DFT results

When C2H4LiNaO5 in P-1 is calculated with r2SCAN, the E_g (r2SCAN, no SOC) is 5.19 eV.

When electrons in Li3Ba2TaN4 in C2/c is calculated with r²SCAN with spin–orbit coupling, the thermopower S with 1e+18 carriers/cm³ at 900 K is -759 μV K⁻¹, the thermopower S with 1e+19 carriers/cm³ at 900 K is -560 μV K⁻¹, the thermopower S with 1e+20 carriers/cm³ at 900 K is -363 μV K⁻¹ and the thermopower S with 1e+21 carriers/cm³ at 900 K is -170 μV K⁻¹.